{"formula": "MoTiB3", "sg": "No. 63", "xc": "r2SCAN", "nearest neighbours (B–B) [Å]": 1.75, "nearest neighbours (Mo–B) [Å]": 2.32, "nearest neighbours (Ti–B) [Å]": 2.36}
{"formula": "Co8TaHf2Sc", "sg": "No. 160", "xc": "r2SCAN", "nearest neighbours (Co–Co) [Å]": 2.41, "nearest neighbours (Ta–Co) [Å]": 2.79, "nearest neighbours (Sc–Co) [Å]": 2.80, "nearest neighbours (Hf–Co) [Å]": 2.82}
{"formula": "AlZrIr2", "sg": "No. 139", "xc": "r2SCAN", "states at the Fermi level per eV per atom of its element (Ir 5d)": 0.17, "states at the Fermi level per eV per atom of its element (Zr 4d)": 0.19, "states at the Fermi level per eV per atom of its element (Al 3p)": 0.14}
{"formula": "Pb2LiCsCl6", "sg": "No. 1", "xc": "r2SCAN+rVV10", "nearest neighbours (Li–Cl) [Å]": 2.42, "nearest neighbours (Pb–Cl) [Å]": 2.79, "nearest neighbours (Cs–Cl) [Å]": 3.35}
{"formula": "LiZnGe", "sg": "F-43m", "xc": "LDA", "density of states within about 0.2 eV of the Fermi level [states/eV per atom]": 0.365, "mean Fermi velocity [10⁵ m/s]": 10.65}
{"formula": "SrCaMgAsP", "sg": "Cmc21", "xc": "r2SCAN+rVV10", "electron density of states mass [m_e]": 0.48, "effective density of conduction states at 300 K [per cm³]": 8.3e+18, "distance to the next conduction band [eV]": 1.36, "hole mass [m_e]": 0.47, "hole density of states mass [m_e]": 0.64, "effective density of valence states at 300 K [per cm³]": 1.3e+19}
{"formula": "Ga2Ir2Gd", "sg": "No. 139", "case": "-2% uniaxial strain along [001]", "xc": "HSE06", "calculated band gap [eV]": 0.00}
{"formula": "InSiTe3", "sg": "No. 12", "case": "at 600 K", "xc": "r2SCAN+rVV10", "lattice thermal conductivity (a) [W/(m K)]": 1.5, "lattice thermal conductivity (b) [W/(m K)]": 1.5, "lattice thermal conductivity (c) [W/(m K)]": 0.58}
{"formula": "Cs3AcPu2Se6", "sg": "C2/m", "xc": "r2SCAN+rVV10", "electrons per atom (filled shells, Cs 5p)": 6.0, "band centre from the valence band top (filled shells, Cs 5p) [eV]": -8.95, "electrons per atom (filled shells, Ac 6d)": 1.8, "electrons per atom (filled shells, Ac 5f)": 0.4, "band centre from the valence band top (filled shells, Ac 5f) [eV]": -2.30, "electrons per atom (filled shells, Pu 6d)": 2.0}
{"formula": "CH5ClNO3PZn", "sg": "No. 14", "xc": "r2SCAN+rVV10", "isochoric specific heat at 298 K [J/(g K)]": 0.753}
{"formula": "non-crystalline 59Ta2O5-41Al2O3 (mol%)", "xc": "r2SCAN+rVV10", "remark": "a learned potential made the glass", "electronic dielectric constant": 3.65, "static dielectric constant": 12.7}
{"formula": "Sn2CaK2S4", "sg": "No. 12", "case": "+1.2% biaxial strain in the (100) plane", "xc": "r2SCAN", "calculated band gap [eV]": 1.38}
{"formula": "CdBeTe2", "sg": "I-42d", "case": "Co on Cd's site", "xc": "r2SCAN+rVV10 with HSE06 band edges", "zero phonon line (hole capture at charge -1) [eV]": 1.49, "relaxation energy (hole capture at charge -1) [eV]": 0.17, "mean phonon energy (hole capture at charge -1) [meV]": 30, "lower bound on the Huang Rhys factor (hole capture at charge -1)": 5.7, "classical barrier to nonradiative capture (hole capture at charge -1) [eV]": 2.52, "emission peak if radiative (hole capture at charge -1) [eV]": 1.32}
{"formula": "NiCu2GeS4", "sg": "No. 5", "xc": "r2SCAN shifted to the HSE06 gap", "calculated onset above band gap [eV]": 0.25, "onset of direct absorption at 10 per μm [eV]": 1.58, "direct absorption at 589 nm [per μm]": 51, "efficiency of an ideal solar cell 0.5 μm thick by direct absorption [%]": 25.4}
{"formula": "Ir2CaP", "sg": "No. 141", "xc": "r2SCAN", "absorption of a small sphere in water (400 to 700 nm) [μm²/μm³]": 13, "absorption of a small sphere in water (700 to 1350 nm) [μm²/μm³]": 3.8}
{"formula": "C15 Fe2Hf", "xc": "r2SCAN", "largest atomic moment [μB]": 2.46, "magnetisation [T]": 0.99, "size of the spin polarisation at Fermi level [%]": 5, "lead of parallel spins over the best other order [meV per magnetic atom]": 174, "measured": "saturation moment per atom 0.973 μB (MgCu2 type)"}